DFT results

Crystal  Symmetry  Functional  Plasma frequency [eV]  rms Fermi velocity ⟨v_F²⟩^(1/2) [×10⁵ m/s]  Figure of merit ρ0λ [×10⁻¹⁶ Ω m²]  ωp,min [eV]  Maximum plasma energy ħω_p [eV]  Electrical resistivity times electron mean free path (ρ·λ) for transport along the best axis [×10⁻¹⁶ Ω m²]
FeVSi  Pnma  DFT (r2SCAN)  1.71  1.64  29.9  1.61  1.87  25.2